First-principles data

| Compound | Symmetry | Method | Result |
|---|---|---|---|
| HfPd4In3 | I4/mmm | r²SCAN | electrons per atom (filled shells, In 5p) 2.2; band centre from the Fermi level (filled shells, In 5p) -3.66 eV |
| Ag2CaGa3 | C2/m | r²SCAN | electrons per atom (filled shells, Ag 4d) 9.8; band centre from the Fermi level (filled shells, Ag 4d) -5.26 eV; electrons per atom (filled shells, Ga 4s) 1.3; band centre from the Fermi level (filled shells, Ga 4s) -6.15 eV; electrons per atom (filled shells, Ga 4p) 2.4; band centre from the Fermi level (filled shells, Ga 4p) -3.28 eV |
| PScTe | Pnma | r²SCAN | electrons per atom (filled shells, Sc 3d) 1.9; band centre from the Fermi level (filled shells, Sc 3d) -2.75 eV; electrons per atom (filled shells, P 3p) 3.5; band centre from the Fermi level (filled shells, P 3p) -3.89 eV; electrons per atom (filled shells, Te 5s) 1.7; band centre from the Fermi level (filled shells, Te 5s) -11.65 eV |
| hexagonal Y(OH)3 | P63/m | r²SCAN | electrons per atom (filled shells, Y 4d) 1.1; band centre from the valence band top (filled shells, Y 4d) -2.82 eV; electrons per atom (filled shells, O 2p) 5.0; band centre from the valence band top (filled shells, O 2p) -2.52 eV; electrons per atom (filled shells, H 1s) 0.3; band centre from the valence band top (filled shells, H 1s) -5.32 eV |
| La3NSn | P6_3/mmc | r²SCAN+rVV10 | electrons per atom (filled shells, Sn 5p) 3.0; band centre from the Fermi level (filled shells, Sn 5p) -1.73 eV; electrons per atom (filled shells, N 2p) 3.8; band centre from the Fermi level (filled shells, N 2p) -3.47 eV |
| C16H26NiO2S4 | P-1 | r²SCAN+rVV10 | electrons per atom (filled shells, Ni 3d) 8.8; band centre from the valence band top (filled shells, Ni 3d) -1.00 eV; electrons per atom (filled shells, H 1s) 0.7; band centre from the valence band top (filled shells, H 1s) -5.58 eV; electrons per atom (filled shells, C 2p) 2.8; band centre from the valence band top (filled shells, C 2p) -5.44 eV |
| Ga4Ir3PtSr2 | P-4m2 | r²SCAN | electrons per atom (filled shells, Ir 5d) 8.3; band centre from the Fermi level (filled shells, Ir 5d) -2.44 eV; electrons per atom (filled shells, Pt 5d) 9.0; band centre from the Fermi level (filled shells, Pt 5d) -3.61 eV; electrons per atom (filled shells, Ga 4s) 1.3; band centre from the Fermi level (filled shells, Ga 4s) -6.91 eV |
| MgSc8Zr2 | C2/m | r²SCAN | electrons per atom (filled shells, Sc 3d) 1.8; band centre from the Fermi level (filled shells, Sc 3d) -0.94 eV; electrons per atom (filled shells, Zr 4d) 3.3; band centre from the Fermi level (filled shells, Zr 4d) -1.08 eV |
| Zr10VBi5 | I422 | r²SCAN | electrons per atom (filled shells, Zr 4d) 3.2; band centre from the Fermi level (filled shells, Zr 4d) -1.61 eV; electrons per atom (filled shells, V 3d) 3.8; band centre from the Fermi level (filled shells, V 3d) -1.45 eV; electrons per atom (filled shells, Bi 6s) 1.6; band centre from the Fermi level (filled shells, Bi 6s) -11.81 eV |
| Ga2GeSb | I-42d | r²SCAN+rVV10 | electrons per atom (filled shells, Ga 4s) 1.1; band centre from the Fermi level (filled shells, Ga 4s) -6.31 eV; electrons per atom (filled shells, Ga 4p) 2.0; electrons per atom (filled shells, Ge 4s) 1.3; band centre from the Fermi level (filled shells, Ge 4s) -8.23 eV; electrons per atom (filled shells, Ge 4p) 2.8 |
| C13H12CuN2O8 | P-1 | r²SCAN+rVV10 | electrons per atom (filled shells, N 2p) 3.4; band centre from the valence band top (filled shells, N 2p) -5.10 eV; electrons per atom (filled shells, H 1s) 0.5; band centre from the valence band top (filled shells, H 1s) -6.41 eV; electrons per atom (filled shells, Cu 3d) 9.2; band centre from the valence band top (filled shells, Cu 3d) -2.03 eV |
| Au3GeP7 | P21/m | r²SCAN | electrons per atom (filled shells, P 3p) 3.5; band centre from the Fermi level (filled shells, P 3p) -5.21 eV |